Si: silicon with 3 H added and 1 Si removed, in charge state +1, structure cb5344 by PBEsol => energy from the start -1.32 eV
Al2O3: α-Al2O3 with 1 O and 1 H added, in charge state −1, structure cdbc1c by PBEsol => energy from the start -1.37 eV
GaN: GaN with 3 F added and 1 Ga removed, in charge state +1, structure 62a7cd by PBEsol => energy from the start 0.27 eV
InP: InP with 2 N added, and 2 In and 1 P removed, structure 6262af by PBEsol => energy from the start -1.76 eV
SiO2: α-quartz with 1 Al, 1 C and 3 H added, and 2 Si removed, in charge state −1, structure c7435b by r²SCAN => energy from the start -0.15 eV
MgO: MgO with 1 C and 2 O added, and 2 Mg removed, in charge state −2, structure dc8a06 by PBEsol => energy from the start -1.96 eV
MoS2: monolayer MoS2 with 3 O and 1 Si added, structure f7639e by r²SCAN => energy from the start -0.10 eV
SiC: 4H-SiC with 2 C and 1 O added, and 1 Si removed, structure 6d08db by PBEsol => energy from the start -1.73 eV
Ru: the Ru(0001) surface with 1 Cu, 1 O and 1 H added, structure 76e4b6 by PBEsol => energy from the start -2.20 eV
Cu: the Cu(111) surface with 1 Cl, 2 Cu and 1 S added, structure 3abb62 by PBEsol => energy from the start -0.36 eV
HfO2: monoclinic HfO2 with 1 C and 1 F added, and 3 O removed, in charge state −1, structure 2957b6 by PBEsol => energy from the start -0.64 eV
InSe: monolayer InSe with 2 O added and 1 Se removed, structure da104c by PBEsol => energy from the start -0.40 eV
Ge: germanium with 1 As added and 2 Ge removed, in charge state +1, structure 7505e7 by PBEsol => energy from the start -0.39 eV